Simulation summary

At the DFT-PBEsol level, TmTe$_2$ (space group P4/nmm, #129) shows a mass per unit volume of 8.60 g cm⁻³, an energy above the convex hull of competing phases of 29 meV atom⁻¹ and a total DOS at the Fermi energy of 0.18 per eV per atom. According to DFT (r2SCAN), La$_2$RuRh$_3$Si$_4$ (space group P$\bar{4}$m2, #115) has a shear modulus μ of 87.9 GPa, a modulus of elasticity of 216 GPa, a Poisson ratio (ν) of 0.23, a mass per unit volume of 7.51 g cm⁻³, an incompressibility K of 129 GPa and a universal anisotropy index (5G_V/G$_R$ + K$_V$/K$_R$ − 6) of 0.50. According to DFT (r2SCAN), Ca$_4$Pt$_3$Cu (space group Pmm2, #25) has a principal EFG component V$_{zz}$ at the Cu site of 4.14 ×10²¹ V/m², a quadrupole asymmetry parameter for copper of 0.88, an absolute value of eQV_zz/h at the copper nucleus of 22.0 MHz and a max. NQR freq. (Cu) of 12.4 MHz. According to DFT (r2SCAN), Nb$_2$Cr$_2$C$_3$ (001) (space group C2/m, #12) has a WF of 4.25 eV. At the DFT (r2SCAN) level, CoGa$_2$ (space group Fddd, #70) shows a plasma energy ħω_p of 3.89 eV, an rms Fermi velocity ⟨v_F²⟩^(1/2) of 4.11 ×10⁵ m/s, a figure of merit ρ$_{0λ}$ of 14.5 ×10⁻¹⁶ Ω m², a smallest principal plasma frequency of 3.31 eV, a plasma frequency along the direction where it is highest of 4.69 eV and a ρλ product along the best axis of 11.5 ×10⁻¹⁶ Ω m². According to HSE06 with spin–orbit coupling, conduction electrons in SrBiO$_3$ (space group C2/m, #12) has a maximum power factor divided by relaxation time at 300 K of 5.0 ×10¹⁰ W/(m K² s), a maximum power factor divided by relaxation time at 600 K of 18 ×10¹⁰ W/(m K² s) and a maximum power factor divided by relaxation time at 900 K of 35 ×10¹⁰ W/(m K² s). At the DFT (r2SCAN) level, CaSnRuO$_6$ (space group P$\bar{3}$1c, #163) shows a saturation magnetisation μ_0M_s of 0.20 T and a DOS spin polarization at E$_F$ of 100 %. According to DFT (r2SCAN), Co$_2$IrPd (space group P4/mmm, #123) has a plasma energy ħω_p of 6.35 eV, an rms Fermi velocity ⟨v_F²⟩^(1/2) of 5.23 ×10⁵ m/s, a figure of merit ρ$_{0λ}$ of 7.53 ×10⁻¹⁶ Ω m², a smallest principal plasma frequency of 5.32 eV, a plasma frequency along the direction where it is highest of 6.81 eV and a ρλ product along the best axis of 6.37 ×10⁻¹⁶ Ω m². According to optB88-vdW, SrCa$_2$As$_2$ (space group P$\bar{3}$m1, #164) ((0001) biaxial strain, ε = +2.4%) has a ΔE vs. the undeformed cell of 7.293 meV atom⁻¹ and an average in-plane stress (tensile positive) of 1.530 GPa. At the DFT (r2SCAN) level, chalcopyrite zinc germanium arsenide shows a shear modulus μ of 44 GPa and a modulus of elasticity of 109 GPa. At the DFT (r2SCAN) level, Bi$_4$MnS$_7$ (space group C2/m, #12) shows a highest phonon frequency ω$_{max}$ of 306 cm-1, a maximum ω$_{LO}$(Γ) of 305 cm-1, a ⟨ω$_{ph}$⟩ of 150 cm-1, a Debye temp. (from avg. phonon frequency) of 288 K, a largest phonon DOS gap of 0 cm-1 and a zero-point vibrational energy (ZPVE) of 27.9 meV atom⁻¹. At the r2SCAN+U level, Mn$_2$GaCrO$_6$ (space group P1, #1) shows a C$_{24}$ of -4.0 GPa, a C$_{25}$ of -16.5 GPa, a C$_{26}$ of 7.6 GPa, a C$_{34}$ of 20.7 GPa, a C$_{35}$ of -4.3 GPa and a C$_{36}$ of 3.3 GPa. According to r2SCAN with spin–orbit coupling, conduction electrons in TmAuGe (space group P6$_3$mc, #186) (remark: The undoped crystal's own electrons and holes change the coefficient by 10 μV/K or more up to 10²¹ per cm³ at 300 K, up to 10²¹ at 600 K and up to 10²¹ at 900 K, and the second set's often at heavier doping and lower temperature too. Those values hang on the overlap, and on giving electrons and holes the same relaxation time. r2SCAN can close a real gap) has a thermopower at 900 K for a doping level of 1e+18 cm⁻³ of -30 uV/K, a thermopower at 900 K for a doping level of 1e+19 cm⁻³ of -32 uV/K, a thermopower at 900 K for a doping level of 1e+20 cm⁻³ of -44 uV/K and a thermopower at 900 K for a doping level of 1e+21 cm⁻³ of -96 uV/K. According to r2SCAN with HSE06 band edges, magnesium on the zinc site in indium gallium zinc oxide (space group R3m, #160) (Δμ at the growth limit of lowest defect ΔH$_f$) has a formation energy E$_f$ of the defect with charge 0 for a Fermi level at the top of the valence band of -0.04 eV. According to r2SCAN+rVV10, 3R-MoSe2 (space group R3m) (at 600 K) has a cubic anharmonic force as a percentage of the harmonic force at classical thermal displacements of 17, a percentage share of four-phonon interactions in the scattering of heat-conducting phonons of 4 and a tunnelling contribution as a percentage of thermal conductivity of 0.00. At the r2SCAN with HSE06 band edges level, nitrogen on the oxygen site in BaSr$_2$O$_3$ (space group P$\bar{3}$m1, #164) (Wyckoff position 2d (1/3, 2/3, 0.82)) (remark: further charges may be stable) shows a (0/+) CTL above the VBM of 1.28 eV and a (0/+) CTL below the CBM of 2.87 eV. According to DFT (r2SCAN), V$_2$Pd$_9$Ga (space group P4/mmm, #123) has an absolute value of eQV_zz/h at the gallium nucleus of 2.66 MHz and a max. NQR freq. (Ga) of 1.33 MHz. According to DFT (r2SCAN), Ba$_2$Cu$_6$GaAl (space group R$\bar{3}$m, #166) has an unscreened Drude plasma energy of 3.39 eV, an energy of the lowest plasmon mode of 10.39 eV, a plasmonic FOM (−Re ε/Im ε) at 633 nm of 0.80, a solar energy absorption of an opaque layer of 35 %, a T$_{lum}$ (film thickness 10 nm) of 38 % and a hyperbolic bandwidth of 0.00 eV. According to DFT (r2SCAN), Ti$_4$GeC$_2$As (space group P$\bar{6}$m2, #187) has an ε$_2$^inter(3 eV) of 16 and an ε$_2$^inter(5 eV) of 13. At the r2SCAN+rVV10 level, Fd-3m PrPt2(111) on C2/c SnNb2O6(100) shows a shortest distance across the interface of 2.35 angstrom and an interface dipole of -0.864 eV. According to the study of a defect (r2SCAN, against HSE06's band edges, with one trapped carrier's self-interaction removed), B on Si's site in Ac3Si6N11 (space group P4bm) has a defect formation energy E$_f$ (E$_F$ at midgap, most favorable chemical potentials) of 1.09 eV. At the DFT (r2SCAN) level, YZr$_2$Bi (space group Cmcm, #63) shows a bulk modulus B$_0$ of 76 GPa. According to DFT (r2SCAN), Sr$_2$Cu$_2$Zn$_3$ (space group C2/m, #12) (remark: metallic, and in good metals electrons carry most of the heat) has a Pugh's ratio B/G of 2.20, a longitudinal sound velocity of 3.87 km/s, a transverse wave speed c$_T$ of 2.06 km/s, an average elastic wave velocity v$_m$ of 2.30 km/s, a θ$_{Debye}$ of 248 K and a minimum phonon thermal conductivity of 0.58 W/m-K. At the DFT (r2SCAN) level, ZnHgTe2 (space group P3m1) shows a lowest zone-center optical phonon frequency (negative if imaginary) of 26.50 cm-1, a lattice thermal conductivity at 300 K, averaged over x, y and z of 1.830 W/m-K, a phonon thermal conductivity perpendicular to the c-axis at 300 K of 2.031 W/m-K and a mean κ$_{lat}$ of the monoisotopic crystal at T = 300 K of 1.845 W/m-K. At the r2SCAN+rVV10 level, Sn$_4$Se$_3$S$_2$ (20$\bar{1}$) (space group C2/m, #12) (Sn-terminated, with Se beneath) shows a WF of 4.43 eV. At the r2SCAN+rVV10 level, RbPdThS3 (space group P21/m) shows a Pd–S nearest-neighbor distance of 2.34 angstrom, a Th–S nearest-neighbor distance of 2.74 angstrom and a Rb–S nearest-neighbor distance of 3.40 angstrom. According to DFT (r2SCAN), Sr6Sc2Al4O15 (space group C2) has a Fröhlich polaron constant α of conduction electrons of 2.75, an electron polaron binding energy of 163 meV, an electron effective mass including polaronic renormalisation of 0.95 m_0 and an effective LO phonon energy ħω_LO of 57 meV. According to r2SCAN+rVV10, R-3m CuInO2(11-20) on F-43m NdPdBi(110) has a work of separation W$_{sep}$ of 1.75 J m⁻², a shortest distance across the interface of 2.26 angstrom and an interface dipole of 0.21 eV. According to DFT (r2SCAN), K$_3$PuO$_4$ (space group Cmmm, #65) has a volume of 17.6 A^3/atom. According to r2SCAN+rVV10, C$_{15}$H$_{12}$CoN$_6$O$_3$ (space group P$\bar{1}$, #2) has a calculated band gap energy E$_g$ of the free-standing monolayer of 1.16 eV. According to DFT (r2SCAN), Nb$_4$ZnInC$_2$ (space group P$\bar{6}$m2, #187) has a wavelength of the dip in R(λ) of 540 nm and a reflectivity at the bottom of the spectral dip of 45 %. At the DFT (r2SCAN) level, perite (PbBiO$_2$Cl) (calculated at 300 K) shows a median group speed of heat-carrying modes in the direction of poorest heat conduction of 1.1 km/s and a median τ$_{ph}$ (heat carriers, lowest-κ direction) of 13 ps.